Computed values

DFT-r2SCAN gives tetragonal La₂Nb₂O₅Se₂ (No. 139) an energy above hull of 94 meV/atom, a cohesive energy of 6.43 eV/atom, a states at Fermi level of 0.19 per eV per atom, an unenhanced Sommerfeld coefficient of 5.0 mJ/(mol K²) and a density of 5.89 g/cm³.

DFT-r2SCAN gives tetragonal PdPtRhRu (No. 99) an energy above hull of 15 meV/atom, a cohesive energy of 5.40 eV/atom, a states at Fermi level of 0.90 per eV per atom, an unenhanced Sommerfeld coefficient of 8.52 mJ/(mol K²), a density of 14.63 g/cm³ and a formation energy with spin-orbit coupling of -0.016 eV/atom.

DFT-r2SCAN predicts that monoclinic Ca₃La₂Pt₄ (No. 14) has an energy above hull of 0.0 meV/atom, a cohesive energy of 5.17 eV/atom, a states at Fermi level of 0.35 per eV per atom, an unenhanced Sommerfeld coefficient of 7.38 mJ/(mol K²), a density of 8.85 g/cm³ and a formation energy with spin-orbit coupling of -1.031 eV/atom.

DFT-r2SCAN predicts that tetragonal CoRh₃Y₄ (No. 123) has an energy above hull of 22 meV/atom, a cohesive energy of 5.37 eV/atom, a states at Fermi level of 0.36 per eV per atom, an unenhanced Sommerfeld coefficient of 6.72 mJ/(mol K²) and a density of 7.56 g/cm³.

r2SCAN+rVV10 predicts that monoclinic BaNiSr (No. 12) has an energy above hull of 44 meV/atom, a cohesive energy of 3.00 eV/atom, a states at Fermi level of 0.64 per eV per atom, an unenhanced Sommerfeld coefficient of 4.56 mJ/(mol K²) and a density of 3.94 g/cm³.

DFT-r2SCAN predicts that orthorhombic Al₄BaNi (No. 63) has an energy above hull of 177 meV/atom, a cohesive energy of 3.77 eV/atom, a states at Fermi level of 0.35 per eV per atom, an unenhanced Sommerfeld coefficient of 5.04 mJ/(mol K²) and a density of 4.17 g/cm³.

Measurements on Cr (Im-3m) find a cohesive energy of 4.1 eV per atom (sublimation energy), a Sommerfeld coefficient of 1.4 mJ/(mol K²) (bcc) and a density of 7.19 g/cm³ (bcc, 293 K). DFT-r2SCAN predicts that bcc chromium (Cr) has an energy above hull of 0.0 meV/atom, a cohesive energy of 3.49 eV/atom, a states at Fermi level of 0.10 per eV per atom, an unenhanced Sommerfeld coefficient of 0.24 mJ/(mol K²) and a density of 6.65 g/cm³.

DFT-r2SCAN gives monoclinic La₄NiSb (No. 11) an energy above hull of 70 meV/atom, a cohesive energy of 4.40 eV/atom, a states at Fermi level of 0.77 per eV per atom, an unenhanced Sommerfeld coefficient of 10.86 mJ/(mol K²), a density of 6.34 g/cm³ and a formation energy with spin-orbit coupling of -0.583 eV/atom.

DFT-r2SCAN gives YPt2In2 (P-3m1) an energy above hull of 45 meV/atom, a cohesive energy of 4.96 eV/atom, a states at Fermi level of 0.27 per eV per atom, an unenhanced Sommerfeld coefficient of 3.15 mJ/(mol K²), a density of 10.85 g/cm³ and a formation energy with spin-orbit coupling of -0.876 eV/atom.

DFT-r2SCAN predicts that cubic AuInPdTi (No. 216) has an energy above hull of 63 meV/atom, a cohesive energy of 4.14 eV/atom, a states at Fermi level of 0.56 per eV per atom, an unenhanced Sommerfeld coefficient of 5.28 mJ/(mol K²), a density of 11.26 g/cm³ and a formation energy with spin-orbit coupling of -0.499 eV/atom.

DFT-r2SCAN gives Sr3Zn4Ga2 (C2/m) an energy above hull of 6 meV/atom, a cohesive energy of 2.24 eV/atom, a states at Fermi level of 0.58 per eV per atom, an unenhanced Sommerfeld coefficient of 12.42 mJ/(mol K²) and a density of 4.92 g/cm³.

DFT-r2SCAN predicts that tetragonal Pt₂TaTi (No. 123) has an energy above hull of 12 meV/atom, a cohesive energy of 6.84 eV/atom, a states at Fermi level of 0.55 per eV per atom, an unenhanced Sommerfeld coefficient of 5.20 mJ/(mol K²), a density of 16.31 g/cm³ and a formation energy with spin-orbit coupling of -0.831 eV/atom.

r2SCAN+U gives monoclinic CaCe₂K₃O₆ (No. 12) an energy above hull of 0.0 meV/atom, a states at Fermi level of 0.66 per eV per atom, an unenhanced Sommerfeld coefficient of 18.6 mJ/(mol K²) and a density of 4.35 g/cm³.

DFT-r2SCAN predicts that tetragonal AlPd₄Sn₃Sr₂ (No. 115) has an energy above hull of 55 meV/atom, a cohesive energy of 4.08 eV/atom, a states at Fermi level of 0.53 per eV per atom, an unenhanced Sommerfeld coefficient of 12.5 mJ/(mol K²), a density of 7.27 g/cm³ and a formation energy with spin-orbit coupling of -0.743 eV/atom.

DFT-r2SCAN gives hexagonal Ni₃SrZn₂ (No. 191) an energy above hull of 8 meV/atom, a cohesive energy of 3.31 eV/atom, a states at Fermi level of 0.48 per eV per atom, an unenhanced Sommerfeld coefficient of 6.72 mJ/(mol K²) and a density of 7.12 g/cm³.

DFT-r2SCAN predicts that HfSnS2 (R-3m) has an energy above hull of 144 meV/atom, a cohesive energy of 5.09 eV/atom, a states at Fermi level of 0.46 per eV per atom, an unenhanced Sommerfeld coefficient of 4.32 mJ/(mol K²), a density of 6.32 g/cm³ and a formation energy with spin-orbit coupling of -1.205 eV/atom.